GaAs/In0.5Ga0.5As0.75P0.25 heterojunction, (001) orientation, at the in-plane lattice constant of GaAs by HSE06 with spin–orbit coupling => electron barrier from the first layer into the second -0.224 eV, hole barrier from the first layer into the second -0.051 eV, calculated first layer's gap 1.304 eV, calculated second layer's gap 1.030 eV
SiGe (Ge fraction 0.59375)/Ge heterojunction, (001) orientation, at the in-plane lattice constant of Si0.1875Ge0.8125 by HSE06 with spin–orbit coupling => electron barrier from the first layer into the second 0.211 eV, hole barrier from the first layer into the second -0.329 eV, calculated first layer's gap 0.827 eV, calculated second layer's gap 0.710 eV
GaAsSb (Sb fraction 0.4375)/In0.25Ga0.75As0.4375Sb0.5625 heterojunction, (001) orientation, at the in-plane lattice constant of InP by HSE06 with spin–orbit coupling => electron barrier from the first layer into the second -0.044 eV, hole barrier from the first layer into the second -0.200 eV, calculated first layer's gap 0.690 eV, calculated second layer's gap 0.447 eV